Ag4GaZn7 (P-3m1, #164) by r²SCAN → mean Bader charge (Ag) -0.18 e, mean Bader charge (Zn) 0.11 e, mean Bader charge (Ga) -0.08 e